DFT results

With r2SCAN, we obtain for tetragonal K3Ag2F6 (I4/mmm) an Ag–F nearest-neighbor distance of 2.17 Å and a K–F nearest-neighbor distance of 2.50 Å.

With r2SCAN+rVV10, we obtain for CsKPo (Pnma) a K–Po nearest-neighbor distance of 3.52 Å and a Cs–Po nearest-neighbor distance of 3.93 Å.

Calculations on triclinic C15H17N3O3S (P-1) with r2SCAN+rVV10 yield a H–N nearest-neighbor distance of 1.02 Å, a C–H nearest-neighbor distance of 1.08 Å, a C–O nearest-neighbor distance of 1.21 Å, a C–N nearest-neighbor distance of 1.29 Å, a smallest carbon–carbon separation d_min of 1.37 Å and a C–S nearest-neighbor distance of 1.68 Å.

With r2SCAN, we obtain for hexagonal Y2Au6Si3 (P-62m) an Au–Si nearest-neighbor distance of 2.39 Å and an Y–Au nearest-neighbor distance of 3.04 Å.

With r2SCAN, we obtain for orthorhombic Bi2NbO5F (Pca2_1) a Nb–O nearest-neighbor distance of 1.86 Å, a Nb–F nearest-neighbor distance of 2.19 Å and a Bi–O nearest-neighbor distance of 2.20 Å.

With r2SCAN+U+rVV10, we obtain for rhombohedral CsAgMn2I8 (R-3) a Mn–I nearest-neighbor distance of 2.66 Å, an Ag–I nearest-neighbor distance of 2.92 Å and a Cs–I nearest-neighbor distance of 4.13 Å.

Calculations on KIO2F2 (Pca21) with r2SCAN yield an I–O nearest-neighbor distance of 1.79 Å, an I–F nearest-neighbor distance of 2.01 Å and a K–F nearest-neighbor distance of 2.65 Å.

With r2SCAN+rVV10, we obtain for triclinic C13H13N4O7P (P-1) a H–N nearest-neighbor distance of 1.03 Å, a C–H nearest-neighbor distance of 1.08 Å, a smallest carbon–carbon separation d_min of 1.22 Å, an O–N nearest-neighbor distance of 1.23 Å, a C–N nearest-neighbor distance of 1.30 Å and a C–O nearest-neighbor distance of 1.45 Å.

Calculations on monoclinic CaMoF5 (C2/c) with r2SCAN+U yield a Mo–F nearest-neighbor distance of 2.03 Å and a Ca–F nearest-neighbor distance of 2.19 Å.

With r2SCAN, we obtain for Ra2LaBiO6 (R-3) a Bi–O nearest-neighbor distance of 2.11 Å, a La–O nearest-neighbor distance of 2.36 Å and a Ra–O nearest-neighbor distance of 2.90 Å.

With r2SCAN, we obtain for tetragonal ErCo2Si2 (I4/mmm) a Co–Si nearest-neighbor distance of 2.25 Å and an Er–Si nearest-neighbor distance of 2.98 Å.

Calculations on orthorhombic Pd4AuGa (Cmmm) with r2SCAN yield a Pd–Ga nearest-neighbor distance of 2.69 Å and a Pd–Au nearest-neighbor distance of 2.70 Å.

Calculations on Cs2PdAt2Cl4 (I4/mmm) with r2SCAN+rVV10 yield a Pd–Cl nearest-neighbor distance of 2.32 Å, a smallest astatine–astatine separation d_min of 2.99 Å and a Cs–Cl nearest-neighbor distance of 3.70 Å.

With r2SCAN, we obtain for monoclinic La2MnScS6 (P2_1/c) a Mn–S nearest-neighbor distance of 2.35 Å, a Sc–S nearest-neighbor distance of 2.50 Å and a La–S nearest-neighbor distance of 2.90 Å.

With r2SCAN, we obtain for monoclinic Ca3Ag3In (C2/m) an Ag–In nearest-neighbor distance of 2.74 Å, a smallest silver–silver separation d_min of 2.76 Å and a Ca–Ag nearest-neighbor distance of 3.20 Å.

With r2SCAN+U, we obtain for monoclinic vanadium oxydifluoride (Cc) a V–O nearest-neighbor distance of 1.61 Å and a V–F nearest-neighbor distance of 1.89 Å.

Calculations on BaSr2Ca3 (P4/mmm) with r2SCAN yield a Sr–Ca nearest-neighbor distance of 4.00 Å and a Ba–Ca nearest-neighbor distance of 4.14 Å.

With r2SCAN, we obtain for tetragonal Ti2VIr (P4_2/mmc) a smallest vanadium–vanadium separation d_min of 2.41 Å, a smallest titanium–titanium separation d_min of 2.46 Å and a Ti–Ir nearest-neighbor distance of 2.71 Å.

Calculations on monoclinic KCu2(SeO4)2(OH)2 (C2/m) with r2SCAN yield a H–O nearest-neighbor distance of 1.00 Å, a Se–O nearest-neighbor distance of 1.61 Å, a Cu–O nearest-neighbor distance of 1.87 Å and a K–O nearest-neighbor distance of 2.69 Å.

Calculations on tetragonal LaMnSiN (P4/nmm) with r2SCAN yield a Si–N nearest-neighbor distance of 1.77 Å, a Mn–Si nearest-neighbor distance of 2.42 Å and a La–N nearest-neighbor distance of 2.48 Å.

Calculations on rhombohedral BaMgCuGa (R3m) with r2SCAN yield a Mg–Cu nearest-neighbor distance of 2.63 Å, a Mg–Ga nearest-neighbor distance of 2.71 Å and a Ba–Cu nearest-neighbor distance of 3.17 Å.

Calculations on monoclinic K2ThI4Br2 (C2/m) with r2SCAN+rVV10 yield a Th–Br nearest-neighbor distance of 2.82 Å, a Th–I nearest-neighbor distance of 3.07 Å and a K–Br nearest-neighbor distance of 3.28 Å.

Calculations on triclinic Pm3AgO6 (P-1) with r2SCAN yield an Ag–O nearest-neighbor distance of 1.99 Å and a Pm–O nearest-neighbor distance of 2.29 Å.

With r2SCAN, we obtain for triclinic AmSi2O2N2 (P1) a Si–O nearest-neighbor distance of 1.61 Å, a Si–N nearest-neighbor distance of 1.72 Å and an Am–O nearest-neighbor distance of 2.47 Å.